Calculated properties

According to Stillinger-Weber (force field), Hg$_{3}$Zn$_{2}$Se$_{5}$ (space group #160) has a volume of the unit cell (hexagonal axes, 30 atoms) of 774.4 Å³. According to GFN1-xTB (tight binding), Sn2PbSi5 (space group Cmm2) has a volume of the unit cell of 410.3 Å³ and a number of atoms in the cell of 16. At the DFT (PBEsol) level, SrAuZnSi$_{2}$ (space group #119) shows a volume of the unit cell of 187.8 Å³ and a number of atoms in the cell of 10. At the DFT (r2SCAN) level, HfTcCoSn (space group #216) shows a unit cell volume of 255.7 Å³ and a number of atoms in the cell of 16. At the DFT (PBEsol) level, CuAu$_{2}$In$_{2}$ (space group #164) shows a cell volume V of 96.42 Å³ and a number of formula units Z of 1. According to DFT (PBEsol), Pt$_{4}$Pd$_{6}$LiZn (space group #139) has a unit cell volume of 341.3 Å³ and a number of atoms in the cell of 24. At the r2SCAN+rVV10 level, LaSbTe$_{3}$ (space group #11) shows a unit-cell volume of 652.0 Å³, a number of atoms in the cell of 20 and a volume per atom of 32.60 Å³. At the r2SCAN+rVV10 level, GeBr$_{2}$ (space group #62) shows a unit cell volume of 393.5 Å³, a number of atoms in the cell of 12 and a volume per atom of 32.79 Å³. At the r2SCAN+rVV10 level, KSnAs (space group P63mc) shows a volume of the conventional unit cell of 185.9 Å³ and a number of formula units Z of 2. According to MACE-MPA-0 (machine-learned potential), CSi$_{5}$ (space group #187) has a unit cell volume of 204.2 Å³ and a number of formula units Z of 2. At the r2SCAN+SOC level, Ca2Li3 (space group P-3m1) shows a unit cell volume of 156.4 Å³, a number of atoms in the cell of 5 and a volume per atom of 31.29 Å³. According to DFT (PBEsol), MgCd$_{2}$Zn$_{3}$O$_{6}$ (space group #156) has a unit cell volume (12 atoms) of 157.1 Å³ and a volume per atom of 13.09 Å³. At the LAK level, CaHgNi$_{4}$ (space group #216) (remark: doubtful: the cells may be in different spin or electronic states, so their differences needn't come from the stated change) shows a unit-cell volume of 367.0 Å³, a number of formula units Z of 4 and a volume per atom of 15.29 Å³. According to r2SCAN+rVV10, MgCdZn$_{2}$Se$_{4}$ (space group #121) has a unit cell volume of 395.4 Å³ and a number of atoms in the cell of 16. According to DFT (PBEsol), RbPtO6I (space group P312) has a unit-cell volume (Z = 1) of 148.7 Å³. At the DFT (PBEsol) level, RbLi2P (space group R-3m) shows a volume of the conventional unit cell (hexagonal axes, 12 atoms) of 277.7 Å³.